First-principles data

RuCu5 in P4/mmm, No. 123 / RPA@r²SCAN / formation energy per atom: 0.1 eV atom⁻¹
Ba3Lu4O9 in R3, No. 146 / mBEEF (remark: doubtful: it includes the strain energy of another functional's geometry) / formation energy per atom: -3.5 eV atom⁻¹
MgZr4C2Bi in P-6m2, No. 187 / r²SCAN / formation energy per atom: -0.6 eV atom⁻¹
C30H26F8N4O2 in P-1, No. 2 / r²SCAN+rVV10 / formation energy per atom: -0.3 eV atom⁻¹